DFT results

| compound | theory | remark | hole Schottky barrier [eV] |
|---|---|---|---|
| crystalline Ru₃Nb/ZrO₂ interface, with 4.5 interfacial O atoms per nm² | r2SCAN with HSE06 band edges | a learned potential made the glass; doubtful | 3.359 |
| crystalline HfWN₂/ZrO₂ interface, with 4.5 interfacial O atoms per nm² | r2SCAN with HSE06 band edges | a learned potential made the glass; doubtful | 3.629 |